monoclinic ordered HgGa₀.₅Al₀.₅ (C2/m, monoclinic) by HSE06 -> DOS within ~0.2 eV of EF 0.338 states/eV per atom, VRH shear modulus G 13.68 GPa, VRH-averaged elastic modulus E 37.55 GPa, Poisson's ratio from the Hill-averaged bulk and shear moduli 0.372, longitudinal sound speed in the polycrystalline material 2.602 km s⁻¹, transverse wave speed cT in a polycrystalline solid 1.175 km s⁻¹
monoclinic ZnAuCu₃ (C2/c, monoclinic) by PBEsol -> DOS within ~0.2 eV of EF 0.285 states/eV per atom